DFT results

Task: estimate the r2SCAN + spin-orbit coupling result for InSbTe3 in P21/m (remark: The undoped crystal's own electrons and holes change the coefficient by 10 μV/K or more up to 10²⁰ per cm³ at 300 K, up to 10²¹ at 600 K and up to 10²¹ at 900 K, and the second set's often at heavier doping and lower temperature too. Those values, of which some even have their sign reversed, hang on the overlap, and on giving electrons and holes the same relaxation time. r2SCAN can close a real gap. HSE06 gives these bands no gap).
Answer: undoped conductivity over relaxation time (300 K) 12 ×10¹⁸ per Ω m s, undoped conductivity over relaxation time (600 K) 18 ×10¹⁸ per Ω m s and undoped conductivity over relaxation time (900 K) 27 ×10¹⁸ per Ω m s

Task: estimate the r2SCAN+rVV10 result for tetragonal AlInAs2(100) [zincblende (110)] grown on rhombohedral KNdS2(10-14).
Answer: work of separation 0.637 J/m², shortest distance across 2.34 Å and interface dipole 1.75 eV

Task: estimate the PBEsol+DMFT result for MnAu3Mg in P21/m.
Answer: largest lasting moment of a d shell in the paramagnet 3.778 μB and largest instantaneous moment of a d shell 3.868 μB

Q: What does r2SCAN+rVV10 give for Tl2Pb2S3 in C2/m (+2% biaxial strain in the (001) plane) (remark: without LO-TO splitting)?
A: The highest zone-center phonon frequency is 247 cm⁻¹.

Task: estimate the DFT-r2SCAN result for tetragonal CaPdGaGe2 in I4mm, #107.
Answer: shear modulus 24.5 GPa, Young's modulus 66.9 GPa, Poisson ratio 0.36, density 6.08 g/cm³, hydrostatic bulk modulus 80.6 GPa and universal anisotropy index 0.15

Q: What does DFT-r2SCAN give for Sr2Pd2Pt in Immm?
A: The elastic constant (C11) is 149 GPa, the elastic constant (C12) is 76.2 GPa, the elastic constant (C13) is 34.1 GPa, the elastic constant (C22) is 133 GPa, the elastic constant (C23) is 42.2 GPa and the elastic constant (C33) is 109 GPa.

Q: What does DFT-PBEsol give for tetragonal V4Pt5Pd in P4/mmm, #123 (remark: without LO-TO splitting)?
A: The highest zone-center phonon frequency is 316 cm⁻¹.

Task: estimate the r2SCAN with HSE06 band edges result for the YIr/O-terminated diamond(001) contact (remark: this method failed its lab check).
Answer: electron barrier 4.81 eV and hole barrier 0.49 eV

Q: What does r2SCAN+rVV10 give for monoclinic C8H6FNO in P21, #4?
A: The quadrupole coupling size (N) is 3.02 MHz, the highest NQR line (N) is 2.51 MHz, the field gradient Vzz (F) is 27.5 ×10²¹ V/m² and the field gradient's asymmetry (F) is 0.13.

Task: estimate the r2SCAN+rVV10 and r2SCAN result for orthorhombic Rb4Al2S5 in Pna21, #33.
Answer: electron Frohlich coupling 2.54, electron polaron binding 59 meV, electron polaron mass 0.56 m_e, hole Frohlich coupling 10.6 and mean longitudinal polar phonon 22 meV

Task: estimate the DFT-r2SCAN result for orthorhombic Ca2FeB10 in Pbam, #55.
Answer: plasma frequency 0.79 eV, rms Fermi velocity 2.84 ×10⁵ m/s, resistivity times mean free path 244 ×10⁻¹⁶ Ω m², lowest plasma frequency 0.61 eV, highest plasma frequency 1.00 eV and resistivity times mean free path along best axis 162 ×10⁻¹⁶ Ω m²

Q: What does DFT-r2SCAN give for monoclinic TiAg3Au6 in P21/m, #11?
A: The mean Bader basin volume (Ti) is 10.3 Å³, the mean Bader basin volume (Ag) is 15.9 Å³ and the mean Bader basin volume (Au) is 19.2 Å³.